DFT results

Task: estimate the r2SCAN with spin–orbit coupling result for electrons in WMo3Se8 [P-6m2] (remark: The undoped crystal's own electrons and holes change the coefficient by 10 μV/K or more up to 10¹⁸ per cm³ at 900 K, and the second set's often at heavier doping and lower temperature too. Those values hang on the gap, and on giving electrons and holes the same relaxation time. r2SCAN usually makes a gap too narrow).
Answer: thermoelectric power at 600 K and a carrier density of 1e+18 cm⁻³ -686 μV/K, thermoelectric power at 600 K and a carrier density of 1e+19 cm⁻³ -489 μV/K, thermoelectric power at 600 K and a carrier density of 1e+20 cm⁻³ -296 μV/K and thermoelectric power at 600 K and a carrier density of 1e+21 cm⁻³ -134 μV/K